Simulation summary

According to r2SCAN meta-GGA, AgPdTi in I4mm has a nearest-neighbour Ti–Pd distance of 2.67 Å and a nearest-neighbour Pd–Ag distance of 2.78 Å.
According to r2SCAN meta-GGA, Sc4MnRh5 in P4/mmm has a nearest-neighbour Mn–Rh distance of 2.70 Å and a nearest-neighbour Sc–Rh distance of 2.73 Å.
According to r2SCAN meta-GGA, Ir6ZrSi4 in P-6m2 has a nearest-neighbour Ir–Si distance of 2.35 Å and a nearest-neighbour Zr–Ir distance of 3.01 Å.
According to r2SCAN+rVV10, Cs3In2Br9 in P63/mmc has a nearest-neighbour In–Br distance of 2.59 Å and a nearest-neighbour Cs–Br distance of 3.83 Å.
According to r2SCAN meta-GGA, HgLi4As2 in R-3m has a nearest-neighbour Hg–As distance of 2.49 Å and a nearest-neighbour Li–As distance of 2.62 Å.
At the r2SCAN meta-GGA level, Ga8SbAs7 in F-43m shows a nearest-neighbour Ga–As distance of 2.45 Å and a nearest-neighbour Ga–Sb distance of 2.57 Å.
According to r2SCAN+rVV10, YLa3Na4Te8 in R-3m has a nearest-neighbour Y–Te distance of 3.12 Å, a nearest-neighbour La–Te distance of 3.21 Å and a nearest-neighbour Na–Te distance of 3.22 Å.
At the r2SCAN meta-GGA level, ZrMg6Y in P-6m2 shows a nearest-neighbour Mg–Zr distance of 3.15 Å, a nearest-neighbour spacing d(Mg–Mg) of 3.16 Å and a nearest-neighbour Y–Mg distance of 3.20 Å.
At the r2SCAN meta-GGA level, Ga4Au3PtY2 in P-4m2 shows a nearest-neighbour Au–Ga distance of 2.47 Å, a nearest-neighbour Pt–Ga distance of 2.53 Å and a nearest-neighbour Y–Ga distance of 3.25 Å.
According to r2SCAN meta-GGA, Pd3LaSi in Imma has a nearest-neighbour Pd–Si distance of 2.43 Å and a nearest-neighbour La–Pd distance of 3.05 Å.
At the r2SCAN+rVV10 level, MnBaSe3 in P63/mmc shows a nearest-neighbour Mn–Se distance of 2.48 Å and a nearest-neighbour Ba–Se distance of 3.47 Å.
According to r2SCAN meta-GGA, PtNaRbF6 in P312 has a nearest-neighbour Pt–F distance of 1.95 Å, a nearest-neighbour Na–F distance of 2.30 Å and a nearest-neighbour Rb–F distance of 2.80 Å.
According to r2SCAN meta-GGA, Gd4N2S3 in C2/m has a nearest-neighbour Gd–N distance of 2.16 Å and a nearest-neighbour Gd–S distance of 2.76 Å.
At the r2SCAN meta-GGA level, Al3In2PdY3 in P-62m shows a nearest-neighbour Pd–Al distance of 2.74 Å, a nearest-neighbour In–Al distance of 2.86 Å and a nearest-neighbour Y–Pd distance of 2.91 Å.
At the r2SCAN meta-GGA level, AlZnNa2F7 weberite shows a nearest-neighbour Al–F distance of 1.80 Å, a nearest-neighbour Zn–F distance of 1.99 Å and a nearest-neighbour Na–F distance of 2.21 Å.
According to r2SCAN meta-GGA, AgYCaS3 in C2/m has a nearest-neighbour Ag–S distance of 2.48 Å, a nearest-neighbour Y–S distance of 2.74 Å and a nearest-neighbour Ca–S distance of 2.92 Å.
At the r2SCAN+rVV10 level, C18H15Cl2NO3 in P-1 shows a nearest-neighbour C–H distance of 1.08 Å, a nearest-neighbour C–N distance of 1.15 Å, a nearest-neighbour C–O distance of 1.21 Å, a nearest-neighbour spacing d(C–C) of 1.34 Å and a nearest-neighbour C–Cl distance of 1.74 Å.
According to r2SCAN meta-GGA, PuNaRbF6 in P-31c has a nearest-neighbour Pu–F distance of 2.16 Å, a nearest-neighbour Na–F distance of 2.31 Å and a nearest-neighbour Rb–F distance of 2.83 Å.
At the r2SCAN+rVV10 level, Pa2PBr2 in C2/m shows a nearest-neighbour Pa–P distance of 2.72 Å and a nearest-neighbour Pa–Br distance of 3.00 Å.
According to r2SCAN meta-GGA, Ru2MnTa in P4/mmm has a nearest-neighbour Mn–Ru distance of 2.68 Å and a nearest-neighbour Ta–Ru distance of 2.69 Å.
At the r2SCAN meta-GGA level, Al6Re in Cmcm shows a nearest-neighbour spacing d(Al–Al) of 2.51 Å and a nearest-neighbour Re–Al distance of 2.52 Å.
At the r2SCAN+rVV10 level, PtRh2Ba8 in C2/m shows a nearest-neighbour Ba–Rh distance of 2.68 Å and a nearest-neighbour Ba–Pt distance of 3.02 Å.
At the r2SCAN meta-GGA level, Y4CS2 in Cmmm shows a nearest-neighbour Y–C distance of 2.48 Å and a nearest-neighbour Y–S distance of 2.72 Å.
At the r2SCAN meta-GGA level, SnInIrCa in Amm2 shows a nearest-neighbour Ir–Sn distance of 2.71 Å, a nearest-neighbour Ir–In distance of 2.77 Å and a nearest-neighbour Ca–Ir distance of 2.97 Å.
According to r2SCAN meta-GGA, Ir2Zr2Mg in Immm has a nearest-neighbour Mg–Ir distance of 2.65 Å and a nearest-neighbour Zr–Ir distance of 2.72 Å.
According to r2SCAN meta-GGA, Ga2Co4LaCa2 in C2/m has a nearest-neighbour spacing d(Co–Co) of 2.41 Å, a nearest-neighbour Co–Ga distance of 2.43 Å, a nearest-neighbour La–Co distance of 2.73 Å and a nearest-neighbour Ca–Ga distance of 3.02 Å.
According to r2SCAN meta-GGA, In4Zn3AuBa2 in P-4m2 has a nearest-neighbour Zn–In distance of 2.74 Å, a nearest-neighbour Au–In distance of 2.77 Å and a nearest-neighbour Ba–In distance of 3.63 Å.
At the r2SCAN+rVV10 level, Tl3AcSc2Te6 in C2/m shows a nearest-neighbour Sc–Te distance of 2.95 Å, a nearest-neighbour Ac–Te distance of 3.25 Å and a nearest-neighbour Tl–Te distance of 3.30 Å.
At the r2SCAN+U level, HfFeLi4O6 in C2 shows a nearest-neighbour Fe–O distance of 1.85 Å, a nearest-neighbour Li–O distance of 2.03 Å and a nearest-neighbour Hf–O distance of 2.04 Å.
At the r2SCAN+rVV10 level, AgP15 in P-1 shows a nearest-neighbour spacing d(P–P) of 2.17 Å and a nearest-neighbour Ag–P distance of 2.50 Å.
At the r2SCAN meta-GGA level, Cu2AgAu in Fm-3m shows a nearest-neighbour Cu–Ag distance of 2.66 Å and a nearest-neighbour Cu–Au distance of 2.66 Å.
According to r2SCAN meta-GGA, Ta3Y2Ge4 in P21/c has a nearest-neighbour Ta–Ge distance of 2.59 Å and a nearest-neighbour Y–Ge distance of 2.85 Å.